DFT results

With r²SCAN, we obtain for V5Cr4Co (space group P4/mmm) a log moment slope with log volume of 4.67 and a hydrostatic bulk modulus of 153 GPa.
With LDA+U, we obtain for HfVO4 (space group Pmc21, No. 26) a net magnetic moment of 0.17 μB per atom.
With r²SCAN, we obtain for ScTa2Al4 (space group I4/mmm, No. 139) an elastic constant (C11) of 220 GPa, an elastic constant (C12) of 102 GPa, an elastic constant (C13) of 68.6 GPa, an elastic constant (C33) of 274 GPa, an elastic constant (C44) of 90.8 GPa and an elastic constant (C66) of 128 GPa.
Calculations on a palmierite-type Ba3V2O8(01-12)/tetragonal AlInP2(100) [zincblende (110)] stack with r²SCAN+rVV10 with HSE06 band edges yield a valence offset (film less substrate) of -3.30 eV and a conduction offset (film less substrate) of -0.14 eV.
With r²SCAN+D3(BJ)-ATM, we obtain for Ca3AuIn2 (space group P4/mmm, No. 123) a volume of 26.1 Å³ per atom.
Calculations on Tb2PtAl6Si4 (space group R-3m, No. 166) with r²SCAN yield a resistivity at 300 K of 16.0 μΩ cm.
With r²SCAN, we obtain for Ag2PbO2 (space group C2/c) an electron density of states mass of 0.56 m_e, an effective density of conduction states at 300 K of 1e+19 per cm³, a distance to the next conduction band of 0.58 eV, a hole mass of 1.1 m_e, a hole density of states mass of 3.0 m_e and an effective density of valence states at 300 K of 1.3e+20 per cm³.
With r²SCAN+rVV10, we obtain for H2SI2 (space group P21/c, No. 14) an electrons per atom (filled shells, H 1s) of 0.6, a band centre from the valence band top (filled shells, H 1s) of -6.00 eV, an electrons per atom (filled shells, S 3p) of 4.3, a band centre from the valence band top (filled shells, S 3p) of -4.19 eV, an electrons per atom (filled shells, I 5p) of 5.1 and a band centre from the valence band top (filled shells, I 5p) of -1.61 eV.
Calculations on CaCu2Ge2 (space group I4/mmm, No. 139) with r²SCAN yield a highest phonon energy of 30 meV.
With r²SCAN, we obtain for Rb2InGaF6 (space group R-3) a field gradient Vzz (Rb) of 0.99 ×10²¹ V/m², a field gradient's asymmetry (Rb) of 0.00, a quadrupole coupling size (Rb) of 3.18 MHz, a highest NQR line (Rb) of 1.59 MHz, a field gradient Vzz (In) of 1.18 ×10²¹ V/m² and a field gradient's asymmetry (In) of 0.00.
With r²SCAN, we obtain for a (10-13)-oriented surface of NaPt3B (space group P6/mmm, No. 191) a surface energy of 1.61 J/m².
Calculations on Sc3Cu3GeSi2 (space group P-62m, No. 189) with r²SCAN yield an electrons per atom (filled shells, Ge 4p) of 3.6, a band centre from the Fermi level (filled shells, Ge 4p) of -3.19 eV, an electrons per atom (filled shells, Si 3p) of 3.5 and a band centre from the Fermi level (filled shells, Si 3p) of -2.96 eV.